r2SCAN with HSE06 band edges predicts that N_i in cubic aluminum nitride (space group No. 216) (remark: further charges may be stable) has an emission width at 300 K (hole capture at charge 0) of 0.79 eV. r2SCAN+rVV10 with HSE06 band edges predicts that Se_I in Ba3 I2 S4 (space group No. 15) has an emission width at 300 K (electron capture at charge 0) of 0.41 eV. r2SCAN+rVV10 with HSE06 band edges predicts that Se on Si's site in SiSe2 (space group P21/c) (site 4e at 0.12 0.06 0.12) (remark: further charges may be stable) has an emission width at 300 K (hole capture at charge -1) of 0.47 eV. r2SCAN+rVV10 with HSE06 band edges predicts that Va_Se in 2H ε-gallium(II) selenide (2g (0, 0, 0.35)) has an emission width at 300 K (hole capture at charge -1) of 0.32 eV. r2SCAN+rVV10 with HSE06 band edges gives P_Si in Ag1 Al1 Se4 Si1 (space group No. 82) an emission width at 300 K (hole capture at charge 0) of 0.37 eV. r2SCAN with HSE06 band edges predicts that Al vacancy in CaAlTaO5 (space group C2/c) has an emission width at 300 K (electron capture at charge -2) of 0.80 eV. HSE predicts that Ce_Si in beta-silicon nitride has an emission width at 300 K (hole capture at charge -1) of 0.65 eV. r2SCAN with HSE06 band edges gives Y_i in spinel Y2MgS4 (remark: further charges may be stable) an emission width at 300 K (hole capture at charge +2) of 0.31 eV. r2SCAN with HSE06 band edges gives Va_Ba in ordered Ba0.25Sr0.75O (space group No. 65) (remark: further charges may be stable) an emission width at 300 K (electron capture at charge -1) of 0.52 eV. r2SCAN with HSE06 band edges predicts that Se_Al in Al2 Ge1 Se1 (space group No. 122) (remark: further charges may be stable) has an emission width at 300 K (electron capture at charge 0) of 0.24 eV. r2SCAN with HSE06 band edges gives Ti_Al in Al2 Mg3 O12 Si3 (space group No. 230) an emission width at 300 K (hole capture at charge 0) of 0.82 eV. r2SCAN with HSE06 band edges gives Va_F in titanite-type CaAlSiO4F an emission width at 300 K (hole capture at charge 0) of 0.89 eV. r2SCAN with HSE06 band edges gives Cl_O in lead titanium oxide (space group No. 15) (frac. coords [0.14, 0.22, 0.85], Wyckoff symbol 8f) an emission width at 300 K (hole capture at charge 0) of 0.60 eV. r2SCAN with HSE06 band edges predicts that Rh_i in perovskite lanthanum rhodate has an emission width at 300 K (hole capture at charge 0) of 0.32 eV. r2SCAN with HSE06 band edges gives Ti_La in hexagonal lanthanum(III) oxide an emission width at 300 K (hole capture at charge 0) of 0.74 eV. r2SCAN+rVV10 with HSE06 band edges predicts that F_Se in Ga1 La3 Se7 Zn1 (space group No. 173) (6c site (0.09, 0.57, 0.73)) has an emission width at 300 K (electron capture at charge 0) of 0.45 eV. r2SCAN with HSE06 band edges gives Ga_Ge in α-quartz germanium oxide (space group No. 152) an emission width at 300 K (electron capture at charge 0) of 0.70 eV. r2SCAN with HSE06 band edges predicts that Mg vacancy in Ba2MgSi2O7 (space group C2/c) has an emission width at 300 K (electron capture at charge -1) of 0.77 eV. r2SCAN with HSE06 band edges gives In_i in In5 Rb1 S8 (space group No. 12) (remark: further charges may be stable) an emission width at 300 K (hole capture at charge +1) of 0.38 eV. r2SCAN with HSE06 band edges predicts that P on S's site in Ga3Al2P3S3 (space group Pmm2) (site 2h at 0.5 0.34 0.73) (remark: further charges may be stable) has an emission width at 300 K (electron capture at charge 0) of 0.36 eV. r2SCAN with HSE06 band edges gives Al_i in WZ aluminum arsenide (remark: further charges may be stable) an emission width at 300 K (electron capture at charge +2) of 0.21 eV. r2SCAN with HSE06 band edges predicts that Te_Sb in Al2 O7 Sb2 Sr1 (space group No. 155) has an emission width at 300 K (hole capture at charge 0) of 0.69 eV. r2SCAN+rVV10 with HSE06 band edges predicts that Ni on Zn's site in ZnTe (space group F-43m) has an emission width at 300 K (electron capture at charge 0) of 0.23 eV. r2SCAN+rVV10 with HSE06 band edges predicts that F on O's site in C12H6Li2O4 (space group P21/c) (site 4e at 0.1 0.67 0.57) (remark: further charges may be stable) has an emission width at 300 K (hole capture at charge 0) of 0.55 eV.